First-principles data

r2SCAN with HSE06 band edges predicts that a K-for-Ba substitution in BaCu2GeS4 (space group P3_121) (in the growth that favours it most) has a formation energy with Fermi level at valence band top (charge 0) of 1.01 eV and a formation energy with Fermi level at valence band top (charge -1) of 1.10 eV.
r2SCAN+rVV10 predicts that Ba2LuInSe5 (space group Cmc21) (at 300 K) has a lattice thermal conductivity (a) of 3.0 W/(m K), a lattice thermal conductivity (b) of 0.93 W/(m K) and a lattice thermal conductivity (c) of 1.3 W/(m K).
DFT (r2SCAN) predicts that BaSrMgTeO6 (space group F-43m) has a vibrational free energy (50 K) of 61 meV/atom, a vibrational free energy (100 K) of 59 meV/atom, a vibrational free energy (200 K) of 48 meV/atom, a vibrational free energy (298 K) of 29 meV/atom, a vibrational free energy (600 K) of -65 meV/atom and a vibrational free energy (1000 K) of -247 meV/atom.
r2SCAN+rVV10 gives silver gallium telluride (AgGaTe2) (space group I-42d) a lattice thermal conductivity in its best direction at 300 K by the Boltzmann equation in r2SCAN of 1.58 W/(m K).
DFT (r2SCAN) gives ZnGe(PO4)2 (space group C2/m) (at 300 K) a median speed (heat carriers along the worst direction) of 1.5 km/s and a median lifetime (heat carriers along the worst direction) of 1.4 ps.
r2SCAN+rVV10 predicts that the indium bismuth telluride In3BiTe (space group P2_1/m) has a reflectance (450 nm) of 57 %, a reflectance (550 nm) of 59 %, a reflectance (633 nm) of 59 % and a reflectance (650 nm) of 60 %.
r2SCAN+rVV10 gives monolayer SnSe on Mo(110) (remark: the sheet didn't stay whole) a unrelaxed work of separation of 3.47 J/m², a work function of the contact of 4.69 eV and a change of vacuum level on adding the sheet of -0.213 eV.
r2SCAN+rVV10 gives the cesium calcium vanadium sulfide CsCaVS4 (space group P2_1/m) a quadrupole coupling size (Ca) of 2.02 MHz, a highest NQR line (Ca) of 0.419 MHz, a field gradient Vzz (V) of -1.39 ×10²¹ V/m², a field gradient's asymmetry (V) of 0.62, a quadrupole coupling size (V) of 1.75 MHz and a highest NQR line (V) of 0.359 MHz.
r2SCAN + SOC gives the potassium thallium yttrium chloride KTl2YCl6 (space group P2_1/c) a valence spin splitting of 0.00 meV, a valence spin splitting coefficient α of 0.00 eV Å, a conduction spin splitting of 0.00 meV and a conduction spin splitting coefficient α of 0.00 eV Å.
DFT (r2SCAN) gives the strontium rhodium tantalum oxide Sr2RhTaO6 (space group Fm-3m) (remark: has imaginary modes) an electronic permittivity of 5.56, a refractive index of 2.36, a birefringence of 0.000, a reflectance below the gap of 0.164, an electronic polarisability of 18.1 Å³ per formula unit and a highest polar longitudinal frequency of 791 cm-1.
DFT (r2SCAN) predicts that CsBa2Pd2Si15 (space group Imma) has a magnetic moment of 0.00 μB/atom.
DFT (r2SCAN) gives CaLa3Mg intermetallic (space group C2/m) an elastic constant (C44) of 16.5 GPa, an elastic constant (C55) of 18.4 GPa, an elastic constant (C66) of 21.2 GPa, an elastic constant (C15) of 5.9 GPa, an elastic constant (C25) of -5.4 GPa and an elastic constant (C35) of -2.9 GPa.